DFT results

DFT-r2SCAN predicts that an Al_Hf-La_Hf pair in ordered Hf₀.₅Zr₀.₅O₂ in Pc (an ordered alloy) (remark: the host may rearrange around Al_Hf–La_Hf(+1); the host may rearrange around La_Hf(+1)) has a binding energy E_b (Al_Hf⁰ + La_Hf⁺¹ -> (Al_Hf–La_Hf)⁺¹, isolated defects minus complex) of 1.02 eV. r2SCAN+U predicts that SrCdCoF6 in P-31c has an ab-plane effective electron mass of 0.56 m_0 and a m_e* along c of 0.63 m_0. r2SCAN+U predicts that Cs3MoF8 in I-42m has a mean Bader effective charge Q_B of Cs of 0.93 e, a mean Bader effective charge Q_B of Mo of 2.96 e and a mean Bader effective charge Q_B of F of -0.72 e. PET-OMat-S (machine-learned potential) gives tetragonal ordered Sn₀.₅Si₀.₅O₂ in I4̄ (-3.6% uniaxial strain along [100]) an E(ε) − E(0) of 2.645 meV/atom and an applied uniaxial stress (σ > 0 for tension) of -1.247 GPa.